Calculated properties

magnesium mercury sulfide (MgHg₂S₃) [No. 36] was studied in r2SCAN+rVV10, where its VB1–VB2 splitting equals 0.00 eV. Within r2SCAN meta-GGA, mercury zinc sulfide (Hg₂ZnS₃) [No. 156] is found to have a VB1–VB2 splitting of 0.00 eV. Within r2SCAN meta-GGA, Zn2(AsO4)(OH) [Pnnm] is found to have a VB1–VB2 splitting of 0.00 eV. Within r2SCAN+rVV10, sodium lead lanthanum bromide (NaPbLaBr₆) [No. 163] is found to have a VB1–VB2 splitting of 0.32 eV.